DFT results

Q: What does HSE06 give for HgCd3Sb3As2P3 (space group P2_1, no. 4)?
A: The cell volume V is 687.6 Å³ and the number of formula units Z is 2.

Task: estimate the HSE06 result for Nb2Mn3Au (space group P6_3/mmc, no. 194).
Answer: unit cell volume 167.8 Å³, number of atoms in the cell 12 and volume per atom 13.99 Å³

Q: What does r²SCAN+rVV10 give for BaCdSe2 (space group Pnma)?
A: The cell volume V is 472.8 Å³ and the number of formula units Z is 4.

Q: What does PET-MAD-S 1.6+D3(BJ) (machine-learned potential) give for Ca2H2ClBr (space group P4mm, no. 99)?
A: The cell volume V is 107.2 Å³ and the number of formula units Z is 1.

Q: What does PET-OMat-S (machine-learned potential) give for ZrTiGe2 (space group Pmn21)?
A: The unit cell volume (8 atoms) is 141.4 Å³.

Q: What does PET-MAD-S 1.6 (machine-learned potential) give for Rh2ZnGe (space group Fm-3m, no. 225)?
A: The cell volume V is 214.0 Å³ and the number of formula units Z is 4.

Q: What does r2SCAN give for monoclinic silver antimony sulfide (space group C2/c, no. 15)?
A: The volume of the unit cell is 776.6 Å³ and the number of atoms in the cell is 32.

Task: estimate the MACE-MPA-0+D3(BJ) (machine-learned potential) result for Cd2Zn3S4Se (space group Imm2, no. 44).
Answer: unit cell volume 445.0 Å³ and number of formula units Z 2

Q: What does PET-OMat-S (machine-learned potential) give for Hg6S2SeTe3 (space group P3m1, no. 156)?
A: The volume of the unit cell (12 atoms) is 390.4 Å³.

Q: What does r2SCAN give for CrSeI (space group Pmma)?
A: The volume of the unit cell is 158.6 Å³ and the number of atoms in the cell is 6.

Q: What does OFR2 give for 1T-germanium diiodide?
A: The unit cell volume is 105.4 Å³, the number of formula units Z is 1 and the volume per atom is 35.14 Å³.

Task: estimate the optB88-vdW result for MgGe3O4 (space group I4mm, no. 107).
Answer: conventional cell volume (16 atoms) 239.1 Å³ and volume per atom 14.95 Å³